r²SCAN gives GeSi4 (C2/m) a unit cell volume of 412.2 Å³ and a number of formula units Z of 4.
r²SCAN predicts that SrIr3B2 (strontium iridium boride) (P6/mmm) has a volume of the unit cell of 82.17 Å³ and a number of formula units Z of 1.
r²SCAN predicts that V6SiAs (Pm-3) has a cell volume (8 atoms) of 103.4 Å³ and a volume per atom of 12.92 Å³.
PET-OMat-S (machine-learned potential) predicts that TiNbSi4 (titanium niobium silicide) (F222) has a cell volume of 348.0 Å³ and a number of formula units Z of 4.
MACE-MPA-0 (machine-learned potential) gives WSi4C5 (R3m) a unit cell volume (hexagonal axes) of 327.7 Å³, a number of atoms in the cell of 30 and a volume per atom of 10.92 Å³.
r²SCAN predicts that SnSi6C (Pm) has a volume of the unit cell (Z = 1) of 148.8 Å³.
GGA-PBEsol gives Ir7NiSn2Ge2 (iridium nickel tin germanide) (Cm) a volume of the unit cell of 357.0 Å³, a number of formula units Z of 2 and a volume per atom of 14.88 Å³.
r2SCAN+rVV10 predicts that TiWS5 (titanium tungsten sulfide) (Pmn2_1) has a cell volume of 265.3 Å³ and a number of formula units Z of 2.
SOGGA predicts that Nb2VN3 (Amm2) has a cell volume of 118.2 Å³, a number of formula units Z of 2 and a volume per atom of 9.854 Å³.
GGA-PBEsol predicts that Hg4CdSe2Te3 (Imm2) has a unit cell volume (20 atoms) of 640.8 Å³.
GGA-PBEsol predicts that Zn4Si3GeO12 (P-1) has a volume of the unit cell of 171.5 Å³ and a number of formula units Z of 1.
GGA-PBEsol predicts that In2Ga3As4Sb (Cm) has a cell volume (20 atoms) of 519.1 Å³.
r²SCAN gives Ag13Ga2 intermetallic (P-1) a cell volume V of 256.2 Å³ and a number of atoms in the cell of 15.
r2SCAN+U gives Y2CrSbO7 (Imma) a unit-cell volume of 529.3 Å³ and a number of atoms in the cell of 44.
r²SCAN gives Sc2CuN (scandium copper nitride) (P4/mmm) a unit cell volume of 226.4 Å³ and a number of atoms in the cell of 16.
HSE predicts that Pb2ZnSnSe4 (lead zinc tin selenide) (P2/m) has a unit cell volume (8 atoms) of 208.8 Å³ and a volume per atom of 26.10 Å³.
r²SCAN gives In2WO4 (indium tungsten oxide) (Fd-3m) a unit-cell volume of 1040 Å³, a number of atoms in the cell of 56 and a volume per atom of 18.57 Å³.
PET-MAD-S 1.6 (machine-learned potential) predicts that indium bismuthide (P6_3mc) has a volume of the conventional unit cell of 154.0 Å³ and a number of formula units Z of 2.
r²SCAN predicts that scandium digermanide (Cmcm) has a unit-cell volume of 220.6 Å³, a number of formula units Z of 4 and a volume per atom of 18.39 Å³.
HSE predicts that Sr2PdO4 (Pbam) has a volume of the conventional unit cell (14 atoms) of 196.7 Å³.
GGA-PBE predicts that Hf2Ni (Fddd) has a volume of the conventional unit cell (48 atoms) of 864.5 Å³.
LDA gives Ag2Cu3 (R-3m) a cell volume (hexagonal axes) of 209.9 Å³ and a number of atoms in the cell of 15.
r2SCAN+rVV10 predicts that Hg3AsSeI (P3) has a unit cell volume (Z = 1) of 183.7 Å³.
r²SCAN gives GaAlS3 (gallium aluminum sulfide) (Cc) a unit cell volume (20 atoms) of 438.0 Å³.